PbInF7 (No. 4) / r²SCAN+rVV10 / unit cell volume (Z = 2): 243.7 Å³ / volume per atom: 13.54 Å³
RbKHgTe (No. 216) / PBEsol / cell volume (Z = 4): 574.8 Å³ / volume per atom: 35.93 Å³
ordered Ta0.25Nb0.75CoGe (No. 215) / OFR2 / unit cell volume (12 atoms): 180.0 Å³
D022 VAl3 (I4/mmm) / PBE / unit cell volume (8 atoms): 118.0 Å³ / volume per atom: 14.75 Å³
ordered Sn0.25Ge0.75S (No. 6) / PBEsol / unit cell volume (8 atoms): 165.7 Å³ / volume per atom: 20.71 Å³
2H-WSe2 / PET-OMAD-S+D3(BJ) (machine-learned potential) / unit-cell volume (Z = 2): 113.0 Å³
BaMo3Se3 (No. 176) / PET-OMAD-S (machine-learned potential) / unit-cell volume: 306.1 Å³ / number of formula units Z: 2
LiRu2CuO6 (No. 155) / AM05 / volume of the conventional unit cell (hexagonal axes, 30 atoms): 296.0 Å³ / volume per atom: 9.865 Å³